compound, space group, case, theory, theoretical band gap [eV]
chlorothiazide form I (C7H6O4N3S2Cl), -, -, DFT-HSE06, 4.47
AgSeO3, P21/m, +4.5% biaxial strain in the (001) plane, HISS, 3.12
Sn12TeS23, R3, -, HSE06+D3, 1.93
Hf5C4N, I4/m, -, HSE03, 0.00